r2SCAN predicts that MgHfCoRh (#99) has an elastic constant C11 of 224 GPa, an elastic constant C12 of 108 GPa, an elastic constant C13 of 64.2 GPa, an elastic constant C33 of 206 GPa, an elastic constant C44 of 63.9 GPa and an elastic constant C66 of 90.3 GPa.

r2SCAN predicts that La3CuO (Pnma) has an elastic constant C11 of 99.2 GPa, an elastic constant C12 of 48.3 GPa, an elastic constant C13 of 48.9 GPa, an elastic constant C22 of 90.4 GPa, an elastic constant C23 of 42.8 GPa and an elastic constant C33 of 103 GPa.

r2SCAN predicts that ScFe2BC (#63) has an elastic constant C44 of 82.5 GPa, an elastic constant C55 of 153 GPa and an elastic constant C66 of 102 GPa.

r²SCAN+rVV10 predicts that LaYIn2Se4 (#10) has an elastic constant C44 of 25.0 GPa, an elastic constant C55 of 24.5 GPa, an elastic constant C66 of 25.2 GPa, an elastic constant C15 of -9.6 GPa, an elastic constant C25 of 10.3 GPa and an elastic constant C35 of 0.0 GPa.